1. hcp Cd: r²SCAN unit cell volume (2 atoms) 43.87 Å³
2. YRhW3O12 (space group R-3): r²SCAN unit cell volume (hexagonal axes, 102 atoms) 1989 Å³
3. monoclinic HfGe3O8 (space group C2/m): SevenNet-l3i5 (machine-learned potential) volume of the unit cell 251.0 Å³, number of atoms in the cell 24
4. cubic Er3Al5O12 (space group Ia-3d): r²SCAN+rVV10 cell volume 1686 Å³, number of formula units Z 8